Computed values

formula, space group, system, method, calculated band-gap energy [eV]
Ni₂PdIn₂, No. 156, cell parameters taken from Ni₂CuIn₂, r2SCAN-L, 0.00